DFT results

r2SCAN + SOC gives holes in orthorhombic tantalum(IV) oxide (Pbca) (remark: The undoped crystal's own electrons and holes change the coefficient by 10 μV/K or more up to 10²¹ per cm³ at 300 K, up to 10²¹ at 600 K and up to 10²¹ at 900 K, and the second set's often at heavier doping and lower temperature too. Those values, of which some even have their sign reversed, hang on the overlap, and on giving electrons and holes the same relaxation time. r2SCAN can close a real gap) a largest ratio of power factor to scattering time at room temperature of 21 ×10¹⁰ W/(m K² s), a largest ratio of power factor to scattering time at 600 K of 20 ×10¹⁰ W/(m K² s) and a largest ratio of power factor to scattering time at 900 K of 8.0 ×10¹⁰ W/(m K² s).
r2SCAN + SOC predicts that holes in monoclinic Cd2As3I (C2/c) (remark: The undoped crystal's own electrons and holes change the coefficient by 10 μV/K or more up to 10¹⁸ per cm³ at 900 K, and the second set's often at heavier doping and lower temperature too. Those values hang on the gap, and on giving electrons and holes the same relaxation time. r2SCAN usually makes a gap too narrow. HSE06 gives these bands a gap of 1.44 eV) has a largest ratio of power factor to scattering time at room temperature of 14 ×10¹⁰ W/(m K² s), a largest ratio of power factor to scattering time at 600 K of 32 ×10¹⁰ W/(m K² s) and a largest ratio of power factor to scattering time at 900 K of 41 ×10¹⁰ W/(m K² s).
HSE06 + SOC predicts that electrons in orthorhombic ZnSiAsP (I2_12_12_1) has a maximum PF/τ at room temperature with a Seebeck coefficient of at least 100 μV/K in magnitude of 7.0 ×10¹⁰ W/(m K² s) and a maximum PF/τ at 900 K with a Seebeck coefficient of at least 100 μV/K in magnitude of 45 ×10¹⁰ W/(m K² s).
r2SCAN + SOC predicts that holes in matlockite-type BaClF (P4/nmm) has a largest ratio of power factor to scattering time at room temperature of 8.7 ×10¹⁰ W/(m K² s), a largest ratio of power factor to scattering time at 600 K of 21 ×10¹⁰ W/(m K² s) and a largest ratio of power factor to scattering time at 900 K of 25 ×10¹⁰ W/(m K² s).
HSE06 + SOC gives holes in hexagonal Y2AgCuO4 (P-6m2) a largest ratio of power factor to scattering time at room temperature of 14 ×10¹⁰ W/(m K² s), a largest ratio of power factor to scattering time at 600 K of 33 ×10¹⁰ W/(m K² s) and a largest ratio of power factor to scattering time at 900 K of 47 ×10¹⁰ W/(m K² s).
r2SCAN + SOC gives holes in double perovskite strontium aluminum niobate a largest ratio of power factor to scattering time at room temperature of 32 ×10¹⁰ W/(m K² s), a largest ratio of power factor to scattering time at 600 K of 68 ×10¹⁰ W/(m K² s) and a largest ratio of power factor to scattering time at 900 K of 90 ×10¹⁰ W/(m K² s).
r2SCAN + SOC gives electrons in monoclinic ZrTi2Ni2Pd2As4 (Pm) (remark: The undoped crystal's own electrons and holes change the coefficient by 10 μV/K or more up to 10²¹ per cm³ at 300 K, up to 10²¹ at 600 K and up to 10²¹ at 900 K, and the second set's often at heavier doping and lower temperature too. Those values, of which some even have their sign reversed, hang on the overlap, and on giving electrons and holes the same relaxation time. r2SCAN can close a real gap. HSE06 gives these bands no gap) a largest ratio of power factor to scattering time at room temperature of 8.1 ×10¹⁰ W/(m K² s), a largest ratio of power factor to scattering time at 600 K of 6.6 ×10¹⁰ W/(m K² s) and a largest ratio of power factor to scattering time at 900 K of 2.3 ×10¹⁰ W/(m K² s).
HSE06 + SOC gives holes in trigonal potassium aluminium molybdate (P-3m1) a largest ratio of power factor to scattering time at room temperature of 11 ×10¹⁰ W/(m K² s), a largest ratio of power factor to scattering time at 600 K of 26 ×10¹⁰ W/(m K² s) and a largest ratio of power factor to scattering time at 900 K of 34 ×10¹⁰ W/(m K² s).
r2SCAN + SOC predicts that electrons in cubic tricesium bismuthide (Fm-3m) (remark: The undoped crystal's own electrons and holes change the coefficient by 10 μV/K or more up to 10¹⁸ per cm³ at 900 K, and the second set's often at heavier doping and lower temperature too. Those values hang on the gap, and on giving electrons and holes the same relaxation time. r2SCAN usually makes a gap too narrow. HSE06 gives these bands a gap of 0.54 eV) has a largest ratio of power factor to scattering time at room temperature of 8.7 ×10¹⁰ W/(m K² s), a largest ratio of power factor to scattering time at 600 K of 31 ×10¹⁰ W/(m K² s) and a largest ratio of power factor to scattering time at 900 K of 63 ×10¹⁰ W/(m K² s).
r2SCAN + SOC gives electrons in rhombohedral KPrO2 (R-3m) a largest ratio of power factor to scattering time at room temperature of 12 ×10¹⁰ W/(m K² s), a largest ratio of power factor to scattering time at 600 K of 32 ×10¹⁰ W/(m K² s) and a largest ratio of power factor to scattering time at 900 K of 58 ×10¹⁰ W/(m K² s).
HSE06 + SOC predicts that holes in orthorhombic Ba4RhSbO8 (Cmmm) has a largest ratio of power factor to scattering time at room temperature of 8.4 ×10¹⁰ W/(m K² s), a largest ratio of power factor to scattering time at 600 K of 15 ×10¹⁰ W/(m K² s) and a largest ratio of power factor to scattering time at 900 K of 16 ×10¹⁰ W/(m K² s).
r2SCAN + SOC predicts that electrons in hexagonal Dy2NiAs2 (P6_3/mmc) (remark: The undoped crystal's own electrons and holes change the coefficient by 10 μV/K or more up to 10²¹ per cm³ at 300 K, up to 10²¹ at 600 K and up to 10²¹ at 900 K, and the second set's often at heavier doping and lower temperature too. Those values hang on the overlap, and on giving electrons and holes the same relaxation time. r2SCAN can close a real gap. In the DFT code and without spin-orbit coupling, HSE06 gives these bands no gap) has a largest ratio of power factor to scattering time at room temperature of 3.3 ×10¹⁰ W/(m K² s), a largest ratio of power factor to scattering time at 600 K of 8.1 ×10¹⁰ W/(m K² s) and a largest ratio of power factor to scattering time at 900 K of 12 ×10¹⁰ W/(m K² s).
r2SCAN + SOC predicts that holes in Ba3ZnON2 (P4/mmm) (remark: The undoped crystal's own electrons and holes change the coefficient by 10 μV/K or more up to 10¹⁸ per cm³ at 600 K and up to 10¹⁹ at 900 K, and the second set's often at heavier doping and lower temperature too. Those values, of which some even have their sign reversed, hang on the gap, and on giving electrons and holes the same relaxation time. r2SCAN usually makes a gap too narrow. HSE06 gives these bands a gap of 1.21 eV) has a largest ratio of power factor to scattering time at room temperature of 22 ×10¹⁰ W/(m K² s), a largest ratio of power factor to scattering time at 600 K of 58 ×10¹⁰ W/(m K² s) and a largest ratio of power factor to scattering time at 900 K of 83 ×10¹⁰ W/(m K² s).
HSE06 + SOC gives electrons in tetragonal Ag3CuIn4Te8 (P-4) a largest ratio of power factor to scattering time at room temperature of 1.1 ×10¹⁰ W/(m K² s), a largest ratio of power factor to scattering time at 600 K of 4.1 ×10¹⁰ W/(m K² s) and a largest ratio of power factor to scattering time at 900 K of 12 ×10¹⁰ W/(m K² s).
HSE06 + SOC gives electrons in monoclinic Sr3SeO6 (P2_1/c) a largest ratio of power factor to scattering time at room temperature of 11 ×10¹⁰ W/(m K² s), a largest ratio of power factor to scattering time at 600 K of 32 ×10¹⁰ W/(m K² s) and a largest ratio of power factor to scattering time at 900 K of 50 ×10¹⁰ W/(m K² s).
HSE06 + SOC gives electrons in CuAu-ordered In0.5Al0.5As a largest ratio of power factor to scattering time at room temperature of 3.7 ×10¹⁰ W/(m K² s), a largest ratio of power factor to scattering time at 600 K of 18 ×10¹⁰ W/(m K² s) and a largest ratio of power factor to scattering time at 900 K of 46 ×10¹⁰ W/(m K² s).